Calculations on O vacancy in Te2O5 (P21) (site 2a at 0.17 0.58 0.79) with HSE06 (remark: further charges may be stable) yield a transition level (2+/0) above E_v of 1.34 eV, a transition level (2+/0) below E_c of 1.83 eV, an acceptor level (0/1-) above E_v of 2.30 eV, an acceptor level (0/1-) below E_c of 0.86 eV, a double acceptor level (1-/2-) above E_v of 3.15 eV and a double acceptor level (1-/2-) below E_c of 0.02 eV.